In$_2$Hf$_5$C$_3$ (R$\bar{3}$m, #166) / DFT-r2SCAN / shortest Hf–C distance 2.23 Å / shortest Hf–In distance 3.13 Å
CuKTeBr$_6$ (C2, #5) / r2SCAN+rVV10 / shortest Cu–Br distance 2.38 Å / shortest Te–Br distance 2.68 Å / shortest K–Br distance 3.25 Å
RhNiLa$_2$B$_2$N$_2$ (P$\bar{4}$m2, #115) / DFT-r2SCAN / shortest B–N distance 1.46 Å / shortest Ni–B distance 2.18 Å / shortest Rh–B distance 2.18 Å / shortest La–N distance 2.54 Å
Li$_6$AsP (P$\bar{6}$m2, #187) / DFT-r2SCAN / shortest Li–As distance 2.48 Å / shortest Li–P distance 2.48 Å / first-neighbor distance r(Li–Li) 2.49 Å
Ti$_4$Ge$_3$Si (P2$_1$/m, #11) / DFT-r2SCAN / shortest Ge–Si distance 2.48 Å / first-neighbor distance r(Ge–Ge) 2.55 Å / shortest Ti–Ge distance 2.55 Å / shortest Ti–Si distance 2.56 Å
Na3Tl3FeO8 (C2/m) / DFT-r2SCAN / shortest Fe–O distance 1.87 Å / shortest Tl–O distance 2.21 Å / shortest Na–O distance 2.37 Å
Y2ScMgO (P4/mmm) / DFT-r2SCAN / shortest Sc–O distance 2.22 Å / shortest Y–O distance 2.44 Å / shortest Y–Mg distance 3.30 Å
YBa$_5$O$_6$ (C2/m, #12) / DFT-r2SCAN / shortest Y–O distance 2.35 Å / shortest Ba–O distance 2.67 Å
PdNiP (P$\bar{6}$2m, #189) / DFT-r2SCAN / shortest Ni–P distance 2.27 Å / shortest Pd–P distance 2.42 Å
AlGa$_4$In$_3$Sr$_2$ (P$\bar{4}$m2, #115) / DFT-r2SCAN / shortest In–Ga distance 2.66 Å / shortest Ga–Al distance 2.74 Å / shortest Sr–In distance 3.52 Å
La$_2$NCl (R$\bar{3}$m, #166) / DFT-r2SCAN / shortest La–N distance 2.56 Å / shortest La–Cl distance 3.11 Å
NpNdO$_4$ (R$\bar{3}$m, #166) / DFT-r2SCAN / shortest Np–O distance 2.12 Å / shortest Nd–O distance 2.44 Å
AlZn$_2$Fe$_5$ (I4/mmm, #139) / DFT-r2SCAN / shortest Fe–Al distance 2.53 Å / first-neighbor distance r(Fe–Fe) 2.53 Å / first-neighbor distance r(Zn–Zn) 2.53 Å
AgGa11Sn (C2/m) / DFT-r2SCAN / shortest Ag–Ga distance 2.59 Å / first-neighbor distance r(Ga–Ga) 2.59 Å / shortest Ga–Sn distance 2.91 Å
InNiCe (P$\bar{6}$2m, #189) / DFT-r2SCAN / shortest Ni–In distance 2.69 Å / shortest Ce–Ni distance 2.98 Å
K3La3SnS8 (R-3m) / r2SCAN+rVV10 / shortest Sn–S distance 2.62 Å / shortest La–S distance 2.86 Å / shortest K–S distance 3.20 Å